monoclinic scandium tin oxide Sc$_2$Sn$_2$O$_5$ (Pc, no. 7)
functional: r2SCAN+rVV10
ΔH$_f$: -2.74 eV/atom

trigonal intermetallic Ag$_2$Au (P-3m1, no. 164)
functional: PET-MAD-S 1.6 (machine-learned potential)
ΔH$_f$: -0.04 eV/atom

rhombohedral LiBrF$_6$ (R-3m, no. 166)
functional: HSE06 hybrid DFT
ΔH$_f$: -1.30 eV/atom

monoclinic nickel scandium oxide Ni$_2$Sc$_2$O$_5$ (C2, no. 5)
functional: r2SCAN+U
ΔH$_f$: -2.61 eV/atom

orthorhombic Zr$_2$At$_3$Cl$_3$ (Amm2, no. 38)
functional: r2SCAN+rVV10
ΔH$_f$: -1.45 eV/atom

Zr2Ti3Ni4 (P21/c)
functional: r2SCAN meta-GGA
ΔH$_f$: -0.34 eV/atom

Sb3AsTe6 (R3m)
functional: r2SCAN meta-GGA
ΔH$_f$: -0.08 eV/atom

monoclinic barium titanium oxide Ba$_2$Ti$_3$O$_8$ (C2/m, no. 12)
functional: r2SCAN meta-GGA
ΔH$_f$: -3.32 eV/atom

tetragonal rubidium scandium bismuth selenide Rb$_2$Sc$_2$Bi$_2$Se (I4/mmm, no. 139)
functional: PET-OMat-S (machine-learned potential)
ΔH$_f$: -0.84 eV/atom

monoclinic calcium pyroselenite (C2/c, no. 15)
functional: r2SCAN meta-GGA
ΔH$_f$: -1.56 eV/atom

rhombohedral lanthanum platinum telluride La$_2$PtTe (R-3m, no. 166)
functional: PET-OMat-S (machine-learned potential)
ΔH$_f$: -1.36 eV/atom

orthorhombic intermetallic Ca$_6$AgAu$_2$ (Immm, no. 71)
functional: r2SCAN meta-GGA
ΔH$_f$: -0.47 eV/atom

orthorhombic rubidium nickel plutonium sulfide RbNiPuS$_3$ (Cmcm, no. 63)
functional: r2SCAN meta-GGA
ΔH$_f$: -1.49 eV/atom

cubic intermetallic BaPt$_4$In (F-43m, no. 216)
functional: r2SCAN meta-GGA
ΔH$_f$: -0.60 eV/atom

SrScPt2Zn2 (P-3m1)
functional: r2SCAN meta-GGA
ΔH$_f$: -0.87 eV/atom

CaBeSi2S6 (P4/nbm)
functional: r2SCAN+rVV10
ΔH$_f$: -1.18 eV/atom